S4 V1 W1 (space group R3m) | PBEsol+DMFT | electronic heat capacity coefficient γ 11.148 mJ/(mol K²)
Ti4VSe8 (space group C2/m) | r2SCAN | energy above hull 0.0 meV/atom | cohesive energy 4.66 eV/atom | states at Fermi level 0.44 per eV per atom | unenhanced Sommerfeld coefficient 13.5 mJ/(mol K²) | density 5.32 g/cm³
Se5 Sr6 Te1 (space group C2/m) | r²SCAN+rVV10 | isochoric heat capacity (50 K) 133 J/(mol K) | isochoric heat capacity (100 K) 236 J/(mol K) | isochoric heat capacity (200 K) 282 J/(mol K) | isochoric heat capacity (298 K) 292 J/(mol K) | isochoric heat capacity (600 K) 298 J/(mol K) | isochoric heat capacity (1000 K) 299 J/(mol K)
Eu1 H4 Mg1 (space group Cmc21) | r2SCAN | isochoric heat capacity (50 K) 18.6 J/(mol K) | isochoric heat capacity (100 K) 34.2 J/(mol K) | isochoric heat capacity (200 K) 55.2 J/(mol K) | isochoric heat capacity (298 K) 75.0 J/(mol K) | isochoric heat capacity (600 K) 115.8 J/(mol K) | isochoric heat capacity (1000 K) 135.0 J/(mol K)
Ge1 Hf1 Rh1 (space group Pnma) | r2SCAN | energy above hull 0.0 meV/atom | cohesive energy 6.16 eV/atom | states at Fermi level 0.64 per eV per atom | unenhanced Sommerfeld coefficient 4.53 mJ/(mol K²) | density 11.99 g/cm³ | formation energy with spin-orbit coupling -0.935 eV/atom
Cu3BS4 (space group I-42m) | r²SCAN, harmonic | ratio of the lowest phonon gap's upper edge to its lower (1 if there is no gap) by r2SCAN 1.43 | zero-point energy by r2SCAN 50.5 meV per atom | vibrational entropy at 298 K by r2SCAN 200.8 J/(mol K)
Ba4 N8 Pu1 Th3 (space group R-3m) | r2SCAN | energy above hull 47 meV/atom | cohesive energy 5.54 eV/atom | states at Fermi level 0.01 per eV per atom | unenhanced Sommerfeld coefficient 0.3 mJ/(mol K²) | density 8.54 g/cm³ | formation energy with spin-orbit coupling -1.334 eV/atom
Co3NiAl2 (space group Cm), +0.8% biaxial strain in the (100) plane | PBEsol+DMFT | electronic heat capacity coefficient γ 42.606 mJ/(mol K²)
Cd11 Pr1 (space group Pm-3m) | r2SCAN | energy above hull 0.0 meV/atom | states at Fermi level 0.28 per eV per atom | unenhanced Sommerfeld coefficient 7.8 mJ/(mol K²) | density 8.43 g/cm³
Co1 Cr1 La2 O6 (space group P21/c) | r²SCAN+U | vibrational entropy (50 K) 11 J/(mol K) | vibrational entropy (100 K) 46 J/(mol K) | vibrational entropy (200 K) 127 J/(mol K) | vibrational entropy (298 K) 198 J/(mol K) | vibrational entropy (600 K) 351 J/(mol K) | vibrational entropy (1000 K) 473 J/(mol K)
Ag1 Au1 Mg1 Zr1 (space group F-43m) | r2SCAN | energy above hull 0.0 meV/atom | cohesive energy 3.83 eV/atom | states at Fermi level 0.41 per eV per atom | unenhanced Sommerfeld coefficient 3.84 mJ/(mol K²) | density 9.31 g/cm³ | formation energy with spin-orbit coupling -0.429 eV/atom
C1 N2 O3 Ti6 (space group C2/m) | PBEsol+DMFT | electronic heat capacity coefficient γ 15.96 mJ/(mol K²)